LaAgGaIn [F4̄3m, no. 216]
functional: r2SCAN
density: 7.702 g/cm^3
⟨dNN⟩: 3.114 Å
unit cell dimension a: 7.192 Å
average distance from the Ga site to its 8 nearest neighbors: 3.114 Å

TlHo₅Te₄ [I4/m, no. 87]
functional: r2SCAN
density: 8.85 g/cm^3
energy relative to competing phases: -5 meV per atom
Fermi-level density of states: 0.36 per eV per atom

LiC6 [P6/mmm]
functional: r2SCAN
density: 2.22 g/cm^3
energy relative to competing phases: 2 meV per atom
cohesive energy (E_coh): 6.78 eV/atom
Fermi-level density of states: 0.15 per eV per atom

Cu4MoO5 [P21]
functional: r2SCAN
density: 5.45 g/cm^3
energy relative to competing phases: 35 meV per atom
cohesive energy (E_coh): 4.65 eV/atom

ordered Mg₀.₅Zn₀.₅Cu [Fm3̄m, no. 225]
functional: r2SCAN
density: 6.65 g/cm^3
energy relative to competing phases: 69 meV per atom
cohesive energy (E_coh): 2.84 eV/atom
Fermi-level density of states: 0.26 per eV per atom

Co₂PdNb₄Se₁₂ [C2/m, no. 12]
functional: r²SCAN+rVV10
density: 6.32 g/cm^3

K2La2Ti3O10 [I4/mmm]
functional: r2SCAN
density: 4.89 g/cm^3
energy relative to competing phases: -5 meV per atom
cohesive energy (E_coh): 6.38 eV/atom

glassy HfO₂-Lu₂O₃-Al₂O₃ (molar ratio 84.4:9.2:6.4)
functional: r²SCAN+rVV10
remark: a learned potential made the glass
density: 8.878 g/cm^3
modulus of elasticity: 145 GPa
average cation coordination: 6.16
mean bond distance: 2.105 Å
formation energy: -3.69 eV/atom